Simulation summary

Within r2SCAN with HSE06 band edges, an oxygen vacancy (V_{O}) in BGeLiO4 in I-4, #82 (remark: further charges may be stable) is found to have a zero-phonon line for electron capture in charge state +1 of 3.94 eV, an average phonon energy ⟨ħω⟩ for electron trapping at a defect of charge +1 of 75 meV and a luminescence band maximum for radiative capture of an electron by the defect with charge +1 of 2.55 eV.
Within r2SCAN with HSE06 band edges, N on O's site in HfTiO4 in P2/c (site 4g at 0.25 0.44 0.99) (remark: further charges may be stable) is found to have a zero-phonon line for electron capture in charge state 0 of 3.26 eV, a Franck–Condon shift for electron capture at charge 0 of 1.19 eV, an average phonon energy ⟨ħω⟩ for electron trapping at a defect of charge 0 of 56 meV, a lower bound on the electron–phonon coupling strength (Huang–Rhys S) for electron capture at defect charge 0 of 21.1, a classical CC-diagram barrier to nonradiative electron trapping by a defect of charge 0 of 0.91 eV and a luminescence band maximum for radiative capture of an electron by the defect with charge 0 of 2.07 eV.
A zinc-on-aluminum antisite defect (Zn_{Al}) in Al10O16Zn in R3m, #160 (Wyckoff position 3a (0, 0, 0.62)) was studied in r2SCAN with HSE06 band edges (remark: further charges may be stable), where its zero-phonon line for electron capture in charge state 0 equals 5.11 eV, its Franck–Condon shift for electron capture at charge 0 equals 1.36 eV, its average phonon energy ⟨ħω⟩ for electron trapping at a defect of charge 0 equals 76 meV, its lower bound on the electron–phonon coupling strength (Huang–Rhys S) for electron capture at defect charge 0 equals 17.9, its classical CC-diagram barrier to nonradiative electron trapping by a defect of charge 0 equals 2.60 eV and its luminescence band maximum for radiative capture of an electron by the defect with charge 0 equals 3.76 eV.
Lithium at an interstitial site (Li_{i}) in GaI3O9 in P63, #173 was studied in r2SCAN with HSE06 band edges (remark: further charges may be stable), where its zero-phonon transition energy for hole capture by the q = 0 defect equals 3.54 eV, its lattice reorganization energy λ (h⁺ capture, initial q = 0) equals 1.73 eV, its avg. phonon energy (h⁺ capture at q = 0) equals 47 meV, its lower bound on the Huang–Rhys factor S for hole capture in charge state 0 equals 37.1, its ΔEb (classical, nonradiative hole capture, q = 0) equals 0.47 eV and its PL band maximum ħω_max for radiative capture of a VBM hole in charge state 0 equals 1.81 eV.
A magnesium atom occupying a scandium lattice site (Mg_{Sc}) in Ca2O6SbSc in P21/c, #14 was studied in r2SCAN with HSE06 band edges (remark: further charges may be stable), where its zero-phonon line for electron capture in charge state 0 equals 4.69 eV, its Franck–Condon shift for electron capture at charge 0 equals 1.14 eV, its average phonon energy ⟨ħω⟩ for electron trapping at a defect of charge 0 equals 57 meV, its lower bound on the electron–phonon coupling strength (Huang–Rhys S) for electron capture at defect charge 0 equals 19.8, its classical CC-diagram barrier to nonradiative electron trapping by a defect of charge 0 equals 2.77 eV and its luminescence band maximum for radiative capture of an electron by the defect with charge 0 equals 3.55 eV.
An oxygen atom occupying a chlorine lattice site (O_{Cl}) in Cl6DyNa3 in P21/c, #14 (at (0.25, 0.69, 0.42) on a 4e lattice site) was studied in r2SCAN+rVV10 with HSE06 band edges, where its zero-phonon line for electron capture in charge state 0 equals 4.86 eV, its Franck–Condon shift for electron capture at charge 0 equals 1.95 eV, its average phonon energy ⟨ħω⟩ for electron trapping at a defect of charge 0 equals 29 meV, its lower bound on the electron–phonon coupling strength (Huang–Rhys S) for electron capture at defect charge 0 equals 66.2, its classical CC-diagram barrier to nonradiative electron trapping by a defect of charge 0 equals 1.09 eV and its luminescence band maximum for radiative capture of an electron by the defect with charge 0 equals 2.92 eV.
Within r2SCAN with HSE06 band edges, an aluminum vacancy (V_{Al}) in AlBBaF2O3 in P-62c, #190 is found to have a zero-phonon line for electron capture in charge state -2 of 4.87 eV, a Franck–Condon shift for electron capture at charge -2 of 1.22 eV, an average phonon energy ⟨ħω⟩ for electron trapping at a defect of charge -2 of 87 meV, a classical CC-diagram barrier to nonradiative electron trapping by a defect of charge -2 of 2.72 eV, a luminescence band maximum for radiative capture of an electron by the defect with charge -2 of 3.65 eV and an emission linewidth at 300 K for electron capture by the -2 charge state of 0.80 eV.
Rh on Hf's site in HfO2 in Pca21 was studied in r2SCAN with HSE06 band edges (remark: further charges may be stable), where its zero-phonon transition energy for hole capture by the q = -2 defect equals 3.65 eV, its lattice reorganization energy λ (h⁺ capture, initial q = -2) equals 1.27 eV, its avg. phonon energy (h⁺ capture at q = -2) equals 50 meV, its lower bound on the Huang–Rhys factor S for hole capture in charge state -2 equals 25.4, its ΔEb (classical, nonradiative hole capture, q = -2) equals 1.11 eV and its PL band maximum ħω_max for radiative capture of a VBM hole in charge state -2 equals 2.38 eV.
A nitrogen-on-germanium antisite defect (N_{Ge}) in orthorhombic GeN2Zn in Pna21, #33 was studied in r2SCAN with HSE06 band edges, where its zero-phonon transition energy for hole capture by the q = 0 defect equals 1.77 eV, its lattice reorganization energy λ (h⁺ capture, initial q = 0) equals 0.45 eV, its avg. phonon energy (h⁺ capture at q = 0) equals 53 meV, its lower bound on the Huang–Rhys factor S for hole capture in charge state 0 equals 8.3, its ΔEb (classical, nonradiative hole capture, q = 0) equals 0.98 eV and its PL band maximum ħω_max for radiative capture of a VBM hole in charge state 0 equals 1.32 eV.
A tellurium-on-cadmium antisite defect (Te_{Cd}) in ordered Cd0.8Zn0.2Te in R3m, #160 (Wyckoff position 3a (0, 0, 0.2)) was studied in r2SCAN+rVV10 with HSE06 band edges, where its zero-phonon transition energy for hole capture by the q = -1 defect equals 1.07 eV, its lattice reorganization energy λ (h⁺ capture, initial q = -1) equals 0.61 eV, its PL band maximum ħω_max for radiative capture of a VBM hole in charge state -1 equals 0.45 eV and its emission FWHM at 300 K for hole capture in charge state -1 equals 0.42 eV.
Within r2SCAN with HSE06 band edges, an oxygen vacancy (V_{O}) in BiO6ScSr2 in P21/c, #14 (at (0.25, 0.71, 0.04) on a 4e lattice site) (remark: further charges may be stable) is found to have a zero-phonon transition energy for hole capture by the q = +1 defect of 1.92 eV, a lattice reorganization energy λ (h⁺ capture, initial q = +1) of 0.99 eV, an avg. phonon energy (h⁺ capture at q = +1) of 49 meV, a lower bound on the Huang–Rhys factor S for hole capture in charge state +1 of 20.2, a ΔEb (classical, nonradiative hole capture, q = +1) of 0.22 eV and a PL band maximum ħω_max for radiative capture of a VBM hole in charge state +1 of 0.92 eV.
A vanadium atom occupying an aluminum lattice site in AgAlSe4Si in I-4, #82 was studied in r2SCAN+rVV10 with HSE06 band edges, where its zero-phonon transition energy for hole capture by the q = -1 defect equals 1.87 eV, its lattice reorganization energy λ (h⁺ capture, initial q = -1) equals 0.37 eV, its avg. phonon energy (h⁺ capture at q = -1) equals 24 meV, its lower bound on the Huang–Rhys factor S for hole capture in charge state -1 equals 15.5, its ΔEb (classical, nonradiative hole capture, q = -1) equals 1.54 eV and its PL band maximum ħω_max for radiative capture of a VBM hole in charge state -1 equals 1.50 eV.
Within r2SCAN with HSE06 band edges, a lanthanum atom occupying a silicon lattice site (La_{Si}) in sinoite (N2OSi2) (remark: further charges may be stable) is found to have a zero-phonon line for electron capture in charge state 0 of 4.55 eV, an average phonon energy ⟨ħω⟩ for electron trapping at a defect of charge 0 of 87 meV and an emission linewidth at 300 K for electron capture by the 0 charge state of 0.80 eV.
Within r2SCAN with HSE06 band edges, a nitrogen atom occupying an oxygen lattice site (N_{O}) in GaLiO6Si2 clinopyroxene in C2/c, #15 (8f lattice site located at 0.11, 0.42, 0.14) (remark: The perfect crystal gains by a distortion that a defect or a carrier set off in another calculation, so it is probably unstable at 0 K, and these numbers are for the undistorted form) is found to have a zero-phonon line for electron capture in charge state 0 of 3.81 eV, a Franck–Condon shift for electron capture at charge 0 of 1.61 eV, an average phonon energy ⟨ħω⟩ for electron trapping at a defect of charge 0 of 71 meV, a classical CC-diagram barrier to nonradiative electron trapping by a defect of charge 0 of 0.75 eV, a luminescence band maximum for radiative capture of an electron by the defect with charge 0 of 2.20 eV and an emission linewidth at 300 K for electron capture by the 0 charge state of 0.85 eV.
A cobalt atom occupying a zirconium lattice site (Co_{Zr}) in O12Y4Zr3 in P-1, #2 (Wyckoff position 1a (0, 0, 0)) was studied in r2SCAN with HSE06 band edges, where its zero-phonon transition energy for hole capture by the q = -2 defect equals 3.14 eV, its lattice reorganization energy λ (h⁺ capture, initial q = -2) equals 0.95 eV, its avg. phonon energy (h⁺ capture at q = -2) equals 62 meV, its lower bound on the Huang–Rhys factor S for hole capture in charge state -2 equals 15.3, its ΔEb (classical, nonradiative hole capture, q = -2) equals 1.27 eV and its PL band maximum ħω_max for radiative capture of a VBM hole in charge state -2 equals 2.20 eV.
Chromium at an interstitial site (Cr_{i}) in tetragonal perovskite O3PbTi was studied in DFT-HSE06 (remark: further charges may be stable), where its zero-phonon line for electron capture in charge state +3 equals 2.36 eV, its Franck–Condon shift for electron capture at charge +3 equals 0.79 eV, its average phonon energy ⟨ħω⟩ for electron trapping at a defect of charge +3 equals 77 meV, its lower bound on the electron–phonon coupling strength (Huang–Rhys S) for electron capture at defect charge +3 equals 10.2, its classical CC-diagram barrier to nonradiative electron trapping by a defect of charge +3 equals 0.79 eV and its luminescence band maximum for radiative capture of an electron by the defect with charge +3 equals 1.57 eV.
A nickel atom occupying a copper lattice site (Ni_{Cu}) in CdCu2GeS2Se2 in Fmm2, #42 was studied in r2SCAN with HSE06 band edges, where its zero-phonon transition energy for hole capture by the q = 0 defect equals 0.69 eV, its lattice reorganization energy λ (h⁺ capture, initial q = 0) equals 0.10 eV, its PL band maximum ħω_max for radiative capture of a VBM hole in charge state 0 equals 0.59 eV and its emission FWHM at 300 K for hole capture in charge state 0 equals 0.17 eV.
Hg vacancy in HgBeSe2 in I-42d was studied in r2SCAN with HSE06 band edges, where its zero-phonon line for electron capture in charge state -1 equals 1.27 eV, its Franck–Condon shift for electron capture at charge -1 equals 0.46 eV, its average phonon energy ⟨ħω⟩ for electron trapping at a defect of charge -1 equals 33 meV, its classical CC-diagram barrier to nonradiative electron trapping by a defect of charge -1 equals 0.35 eV, its luminescence band maximum for radiative capture of an electron by the defect with charge -1 equals 0.80 eV and its emission linewidth at 300 K for electron capture by the -1 charge state equals 0.39 eV.
Within DFT-HSE06, a lithium atom occupying a mercury lattice site (Li_{Hg}) in cinnabar (HgS) in P3221, #154 is found to have a zero-phonon line for electron capture in charge state 0 of 1.23 eV and an average phonon energy ⟨ħω⟩ for electron trapping at a defect of charge 0 of 21 meV.
Within r2SCAN+rVV10 with HSE06 band edges, Cd vacancy in MgHg2Cd2Se5 in I-4m2 is found to have a zero-phonon line for electron capture in charge state -1 of 0.51 eV, a Franck–Condon shift for electron capture at charge -1 of 0.41 eV, an average phonon energy ⟨ħω⟩ for electron trapping at a defect of charge -1 of 22 meV, a lower bound on the electron–phonon coupling strength (Huang–Rhys S) for electron capture at defect charge -1 of 18.7 and a classical CC-diagram barrier to nonradiative electron trapping by a defect of charge -1 of 0.01 eV.
Si on B's site in BiSc(BO3)2 in R-3 was studied in r2SCAN with HSE06 band edges, where its zero-phonon transition energy for hole capture by the q = -1 defect equals 2.94 eV, its avg. phonon energy (h⁺ capture at q = -1) equals 55 meV and its emission FWHM at 300 K for hole capture in charge state -1 equals 0.76 eV.
Within r2SCAN with HSE06 band edges, a cerium atom occupying a zinc lattice site (Ce_{Zn}) in Mo2O9Zn3 in P21/m, #11 (Wyckoff position 2a (0, 0, 0)) is found to have a zero-phonon line for electron capture in charge state +2 of 2.32 eV.
Within r2SCAN with HSE06 band edges, an oxygen atom occupying a fluorine lattice site (O_{F}) in F5SrY in C2/c, #15 (at (0, 0.88, 0.25) on a 4e lattice site) is found to have a zero-phonon line for electron capture in charge state 0 of 5.49 eV, a Franck–Condon shift for electron capture at charge 0 of 2.06 eV, an average phonon energy ⟨ħω⟩ for electron trapping at a defect of charge 0 of 37 meV, a lower bound on the electron–phonon coupling strength (Huang–Rhys S) for electron capture at defect charge 0 of 55.5 and a luminescence band maximum for radiative capture of an electron by the defect with charge 0 of 3.42 eV.
Within r2SCAN with HSE06 band edges, Ce on Li's site in LiTa3O8 in C2/c (remark: further charges may be stable) is found to have a zero-phonon transition energy for hole capture by the q = +2 defect of 2.90 eV and an avg. phonon energy (h⁺ capture at q = +2) of 75 meV.